First-principles data

Ti3Fe2Cu (space group P4/mmm) by r2SCAN+SOC → Cu orbital moment for magnetization along the c axis 0.001 Bohr magnetons, orbital moment of Cu for a-axis magnetisation 0.003 Bohr magnetons